## Ba$_2$Pd$_6$Zn$_{11}$ in R$\bar{3}$m
r2SCAN meta-GGA results
unit cell volume (hexagonal axes, Z = 3): 973.0 Å³